[optB88-vdW] Cs2CuAs [Cmcm]: mh* (harmonic average over directions) = 1.028 m₀
[MGGAC] HfWSi, (100) film, about 10 Å thick: density of electronic states g(E) within roughly 0.2 eV on either side of the Fermi level = 0.544 states/eV per atom
[HSE06 hybrid DFT] TiZr [P21/m], on the lattice of TiTa: calculated bandgap = 0.00 eV
[r2SCAN meta-GGA] LiRuF6 [R-3]: vib. free energy (50 K) = 59 meV atom⁻¹, vib. free energy (100 K) = 56 meV atom⁻¹, vib. free energy (200 K) = 45 meV atom⁻¹, vib. free energy (298 K) = 25 meV atom⁻¹, vib. free energy (600 K) = -74 meV atom⁻¹, vib. free energy (1000 K) = -260 meV atom⁻¹